Q: What does HSE give for CaV2(P2O7)2 (P-1, no. 2)?
A: The max abs(m) in V atomic spheres is 1.54 μ_B.

Q: What does HSE give for MnTaMoO6 (P42nm)?
A: The max abs(m) in Mn atomic spheres is 4.11 μ_B and the max abs(m) in Mo atomic spheres is 0.55 μ_B.

Q: What does HSE give for Ni3Pa(BO3)4 (C2)?
A: The max abs(m) in Ni atomic spheres is 1.67 μ_B and the max abs(m) in O atomic spheres is 0.14 μ_B.

Task: estimate the HSE result for beta-Ni2As2O7 (C2/m).
Answer: max abs(m) in Ni atomic spheres 1.74 μ_B

Task: estimate the HSE result for Li2PbVCl6 (R3, no. 146).
Answer: max abs(m) in V atomic spheres 2.51 μ_B

Task: estimate the HSE result for Li2CrO3 (C2/c, no. 15).
Answer: max abs(m) in Cr atomic spheres 1.58 μ_B

Task: estimate the HSE result for MnV2SbO8 (Cmmm, no. 65).
Answer: max abs(m) in Mn atomic spheres 3.36 μ_B and max abs(m) in V atomic spheres 0.86 μ_B

Q: What does HSE give for FeGeSbO6 (P-31c, no. 163)?
A: The max abs(m) in Fe atomic spheres is 4.15 μ_B.

Q: What does HSE give for Sr2N2S (C2/c, no. 15)?
A: The max abs(m) in N atomic spheres is 0.29 μ_B.

Task: estimate the HSE result for RbGeVBr6 (P312).
Answer: max abs(m) in V atomic spheres 1.85 μ_B

Task: estimate the HSE result for Sc2PdGe2 (C2/m, no. 12).
Answer: max abs(m) in Sc atomic spheres 0.14 μ_B

Task: estimate the HSE result for Y2Sc2CBr4Cl (C2/m, no. 12).
Answer: max abs(m) in Sc atomic spheres 0.12 μ_B

Q: What does HSE give for MnSnSbO6 (C2/c, no. 15)?
A: The max abs(m) in Mn atomic spheres is 3.46 μ_B.

Task: estimate the HSE result for Ca(O2)2 (P2/m, no. 10).
Answer: max abs(m) in O atomic spheres 0.56 μ_B

Task: estimate the HSE result for Sr2Co(SeO3)2Cl2 (P21/c, no. 14).
Answer: max abs(m) in Co atomic spheres 2.63 μ_B

Task: estimate the HSE result for Cs3TlCa2Br9 (P-3m1).
Answer: max abs(m) in Tl atomic spheres 0.29 μ_B

Task: estimate the HSE result for Tl2CoCl4 (P21/m, no. 11).
Answer: max abs(m) in Co atomic spheres 2.57 μ_B

Task: estimate the HSE result for Ag2CuO2 (Immm, no. 71).
Answer: max abs(m) in Cu atomic spheres 0.68 μ_B and max abs(m) in O atomic spheres 0.16 μ_B

Task: estimate the HSE result for Tl4CrI6 (Cccm).
Answer: max abs(m) in Cr atomic spheres 3.71 μ_B

Task: estimate the HSE result for Ge2MoO6 (C2/c, no. 15).
Answer: max abs(m) in Mo atomic spheres 1.05 μ_B

Q: What does HSE give for BaCuInF7 (C2/c, no. 15)?
A: The max abs(m) in Cu atomic spheres is 0.81 μ_B.

Task: estimate the HSE result for Ra2LaCu2CoO7 (Pmmm).
Answer: max abs(m) in Co atomic spheres 1.70 μ_B and max abs(m) in Cu atomic spheres 0.67 μ_B

Task: estimate the HSE result for MgMnV(PO4)2F2 (P-1).
Answer: max abs(m) in Mn atomic spheres 4.19 μ_B and max abs(m) in V atomic spheres 0.82 μ_B

Q: What does HSE give for MgMn2F6 (R-3, no. 148)?
A: The max abs(m) in Mn atomic spheres is 4.21 μ_B.

Q: What does HSE give for Mg2TaMoO6 (R3, no. 146)?
A: The max abs(m) in Mo atomic spheres is 1.71 μ_B.

Q: What does HSE give for Na3PdO4 (P2/c, no. 13)?
A: The max abs(m) in Pd atomic spheres is 0.28 μ_B and the max abs(m) in O atomic spheres is 0.28 μ_B.

Q: What does HSE give for C22H18CuEr2N2O18 (P-1, no. 2) (remark: 4f moments left out)?
A: The max abs(m) in Cu atomic spheres is 0.74 μ_B.

Task: estimate the HSE result for Ni(SO4)2 (R3, no. 146).
Answer: max abs(m) in Ni atomic spheres 1.81 μ_B and max abs(m) in O atomic spheres 0.46 μ_B

Task: estimate the HSE result for Mo2(PO4)3 (P1, no. 1).
Answer: max abs(m) in Mo atomic spheres 1.10 μ_B

Task: estimate the HSE result for Sr4Ca4Co7FeO24 (Cm).
Answer: max abs(m) in Fe atomic spheres 3.19 μ_B, max abs(m) in Co atomic spheres 2.77 μ_B and max abs(m) in O atomic spheres 0.19 μ_B

Task: estimate the HSE result for Ra3Fe3TaSi2O14 (P321).
Answer: max abs(m) in Fe atomic spheres 3.84 μ_B and max abs(m) in O atomic spheres 0.16 μ_B

Q: What does HSE give for NaLi2CrF6 (R3, no. 146)?
A: The max abs(m) in Cr atomic spheres is 2.43 μ_B.